Simulation summary

NbNiSn [F-43m], neutral Nb vacancy, 24-atom cell, from the pure elements
functional: PET-OMat-S (machine-learned potential)
formation energy: -1.2 eV